DFT results

Calculations on Ca6TiO8 [Fm-3m] with r2SCAN, harmonic yield a highest r2SCAN phonon frequency of 614 1/cm, a softest cell-doubling zone-boundary phonon in r2SCAN (imaginary frequencies given as negative) of 111 1/cm, a r2SCAN ratio of the top to the bottom of the first phonon gap (1 if gapless) of 1 and a volumetric heat capacity at 298 K in the harmonic approximation (r2SCAN) of 2.412 MJ/(m³·K).
Calculations on V8O [P42/mnm] with r2SCAN, harmonic yield a highest r2SCAN phonon frequency of 691 1/cm, a softest cell-doubling zone-boundary phonon in r2SCAN (imaginary frequencies given as negative) of 58 1/cm, a r2SCAN ratio of the top to the bottom of the first phonon gap (1 if gapless) of 1.11 and a volumetric heat capacity at 298 K in the harmonic approximation (r2SCAN) of 2.889 MJ/(m³·K).